{"compound": "monoclinic C20H14N2O2", "space_group": "No. 14", "method": "r2SCAN+rVV10", "electron effective mass m* [m_0]": 6.40}
{"compound": "Li4TmY3Se8", "space_group": "R-3m", "method": "r2SCAN meta-GGA", "electron effective mass m* [m_0]": 0.52}
{"compound": "monoclinic C10H10I4N2Zn", "space_group": "No. 14", "method": "rVV10", "electron effective mass m* [m_0]": 4.36}
{"compound": "LiGaSSe", "space_group": "Cm", "method": "rVV10", "remark": "doubtful", "electron effective mass m* [m_0]": 0.16}
{"compound": "Na3NdPm2Te6", "space_group": "C2/m", "method": "r2SCAN+rVV10", "electron effective mass m* [m_0]": 0.44}
{"compound": "tetragonal NaAlSiO4", "space_group": "No. 82", "method": "r2SCAN meta-GGA", "electron effective mass m* [m_0]": 0.49}
{"compound": "orthorhombic Bi2ZrS5", "space_group": "No. 63", "method": "r2SCAN+rVV10", "electron effective mass m* [m_0]": 0.78}
{"compound": "triclinic Mg4FeO5", "space_group": "No. 2", "method": "r2SCAN+U", "electron effective mass m* [m_0]": 9.80}
{"compound": "LaTaO4", "space_group": "Pbca", "system": "+1.2% biaxial strain in the (001) plane", "method": "rev-vdW-DF2", "electron effective mass m* [m_0]": 0.59}
{"compound": "Cs2AcScTe4", "space_group": "P2/m", "method": "r2SCAN+rVV10", "electron effective mass m* [m_0]": 0.69}
{"compound": "AcMgIO6", "space_group": "P312", "method": "r2SCAN meta-GGA", "electron effective mass m* [m_0]": 0.60}
{"compound": "K2InVBr6", "space_group": "P-1", "method": "r2SCAN+U+rVV10", "electron effective mass m* [m_0]": 1.70}
{"compound": "monoclinic AgGa3AsPSe2", "space_group": "No. 6", "system": "superlattice period 2 + 2", "method": "r2SCAN meta-GGA", "electron effective mass m* [m_0]": 0.09}
{"compound": "(NH4)2MnCl4·2H2O", "space_group": "I-42m", "method": "r2SCAN+U+rVV10", "electron effective mass m* [m_0]": 0.42}
{"compound": "tungsten bronze K2LaNb5O15", "system": "(001) biaxial strain, ε = -3.6%", "method": "DFT (PBEsol)", "electron effective mass m* [m_0]": 0.69}
{"compound": "triclinic C7H5LaO7S", "space_group": "No. 2", "method": "r2SCAN+rVV10", "electron effective mass m* [m_0]": 8.20}
{"compound": "orthorhombic TmSeF", "space_group": "No. 62", "method": "r2SCAN meta-GGA", "electron effective mass m* [m_0]": 1.50}
{"compound": "monoclinic C12H12ClNO5", "space_group": "No. 4", "method": "r2SCAN+rVV10", "electron effective mass m* [m_0]": 5.30}
{"compound": "orthorhombic Ba3CrN4", "space_group": "No. 62", "method": "r2SCAN meta-GGA", "electron effective mass m* [m_0]": 1.60}
{"compound": "Cs3Pb2I2Cl5", "space_group": "I4/mmm", "method": "r2SCAN+rVV10", "electron effective mass m* [m_0]": 0.43}
{"compound": "C9H8MgN2O6", "space_group": "Cc", "method": "r2SCAN+rVV10", "electron effective mass m* [m_0]": 20.00}
{"compound": "trigonal TlGeVBr6", "space_group": "No. 149", "method": "r2SCAN+U+rVV10", "electron effective mass m* [m_0]": 3.10}
{"compound": "tetragonal Li2MnSnSe4", "space_group": "No. 82", "system": "+3% biaxial (110) strain at constant perpendicular cell length", "method": "DFT (PBEsol)", "electron effective mass m* [m_0]": 0.84}
{"compound": "V3OF11", "space_group": "Pc", "method": "r2SCAN+U+rVV10", "electron effective mass m* [m_0]": 5.60}
{"compound": "C10H4F2O2S", "space_group": "Pnma", "system": "at 1.5 GPa", "method": "r2SCAN+D3(BJ)", "electron effective mass m* [m_0]": 2.26}
{"compound": "tetragonal CdGa2SiAs4", "space_group": "No. 121", "method": "r2SCAN-L", "electron effective mass m* [m_0]": 0.05}
{"compound": "PbCd2F8", "space_group": "I-42m", "method": "r2SCAN meta-GGA", "electron effective mass m* [m_0]": 0.43}
{"compound": "cubic Cs2InAlCl6", "space_group": "No. 225", "method": "r2SCAN+rVV10", "electron effective mass m* [m_0]": 0.45}
{"compound": "rhombohedral Sn4SSe2Te", "space_group": "No. 160", "method": "HSE06 hybrid DFT", "electron effective mass m* [m_0]": 0.17}
{"compound": "monoclinic Pb4SSe2Te", "space_group": "No. 10", "method": "optB88-vdW", "remark": "doubtful", "electron effective mass m* [m_0]": 0.15}
{"compound": "trigonal KNaIrCl6", "space_group": "No. 163", "method": "r2SCAN+rVV10", "electron effective mass m* [m_0]": 11.00}
{"compound": "orthorhombic CuPO3", "space_group": "No. 57", "method": "r2SCAN+rVV10", "electron effective mass m* [m_0]": 0.82}